DFT results

| compound | space group | case | functional | remark | result |
|---|---|---|---|---|---|
| PdPt8In2 | Immm | - | r2SCAN | - | colour CIELAB (L*) 85; colour CIELAB (a*) 0.00; colour CIELAB (b*) 4; colour CIELAB (C*) 4 |
| GaSbS | Cmc2$_1$, no. 36 | - | r2SCAN+rVV10 | - | mean Bader basin volume (Ga) 15.4 Å³; mean Bader basin volume (Sb) 34.2 Å³; mean Bader basin volume (S) 26.6 Å³ |
| Sr3Ag2Sn3 | Cmcm | - | r2SCAN | - | mean Bader charge (Sr) 1.36 e; mean Bader charge (Ag) -0.69 e; mean Bader charge (Sn) -0.90 e |
| HfZrO$_4$(102) (P2$_1$) [ferroelectric hafnia (210)]/SiSe$_2$(100) (Ibam) | - | - | r2SCAN+rVV10 | - | work of separation 0.27 J/m²; shortest distance across 2.80 Å; interface dipole 0.25 eV |
| SrZnOS | Pca2$_1$, no. 29 | - | r2SCAN | - | electron effective mass 0.33 m_e |
| PoSe$_3$(001) slab | Im$\bar{3}$m, no. 229 | 17.6 Å film | r2SCAN | doubtful: the k-mesh, or the interpolation on it, may be too coarse | surface energy 0.20 J/m2 |
| P4/mmm TiAl(101) on R3c BiAlO3(11-20) | - | - | r2SCAN+rVV10 with HSE06 band edges | this method failed a lab check: a barrier's change between two metals on one substrate | hole barrier 2.86 eV |
| CsInI4 | P21/c | - | r2SCAN+rVV10 | - | shear modulus 4.4 GPa; Young's modulus 11.7 GPa; Poisson ratio 0.31; density 4.56 g/cm³; hydrostatic bulk modulus 10.3 GPa; universal anisotropy index 1.5 |
| ScCr$_2$B$_4$ | Immm, no. 71 | - | r2SCAN | - | formation energy -0.56 eV/atom |
| β-MgPd$_3$(110) slab | - | terminated by a half layer of Pd, with MgPd beneath | r2SCAN | - | surface energy 1.57 J/m2 |
| BaAgCuSiSe$_4$(001) slab | I$\bar{4}$, no. 82 | - | r2SCAN+rVV10 | may be polar | surface energy 0.72 J/m2 |
| MgAu3Zn3 | R-3 | - | r2SCAN | - | bulk modulus 103 GPa |